| Compound | Symmetry | Case | Theory | Cubic forces at classical thermal displacements percent of harmonic | Four phonon percent of heat carrying phonons scattering | Tunnelling percent of conductivity |
|---|---|---|---|---|---|---|
| GaTe | R-3m | at 300 K | r²SCAN+rVV10 | 18 | 11 | 0.00 |
| Li5TcO6 | C2/m | at 300 K | r2SCAN | 20 | 13 | 15 |
| In2SrO4 | Fd-3m, #227 | for T = 600 K | r2SCAN | 24 | 8 | 14 |
| SrP2O6 | P2_1/c, #14 | for T = 600 K | r2SCAN | 19 | 28 | 38 |
| NbSe2Br2 | C2/m, #12 | for T = 300 K | r²SCAN+rVV10 | 16 | 7 | 2 |
| Mg2InMoO6 | P1 | at 600 K | r²SCAN+U | 23 | 8 | 19 |
| CrB-type MnB | - | for T = 300 K | r2SCAN | 13 | 3 | 0.00 |
| CuZrF6 | P-1 | at 300 K | r2SCAN | 22 | 17 | 21 |
| MgCaGe2O6 | C2/c, #15 | for T = 300 K | r2SCAN | 15 | 9 | 13 |
| alpha-GaCuO2 | - | for T = 300 K | r2SCAN | 16 | 14 | 0.00 |
| GaMnCu2S4 | I-42m, #121 | for T = 300 K | r2SCAN | 22 | 18 | 1 |
| Al2H3P3O9 | P6_3/m, #176 | for T = 600 K | r2SCAN | 19 | 31 | 23 |
| In2ZnSe3S | P1, #1 | for T = 300 K | r²SCAN+rVV10 | 20 | 10 | 1 |
| AgInSe2O8 | C2/m, #12 | for T = 300 K | r2SCAN | 16 | 29 | 27 |
| La2O4 | Immm, #71 | for T = 300 K | r2SCAN | 17 | 9 | 2 |
| AlSrH5 | Pbcm, #57 | for T = 600 K | r2SCAN | 28 | 16 | 25 |